DFT results

r2SCAN meta-GGA predicts that MoO2Br2 (space group Cc) has a NLO coefficient d_powder of 7.55 pm/V, a largest second-harmonic generation d coefficient for all-parallel polarisations of 13.7 pm/V and a Miller's ratio of 0.093 pm/V.

r2SCAN meta-GGA gives BaHfGe2O7 (space group C2) a NLO coefficient d_powder of 0.82 pm/V, a largest second-harmonic generation d coefficient for all-parallel polarisations of 1.14 pm/V and a Miller's ratio of 0.053 pm/V.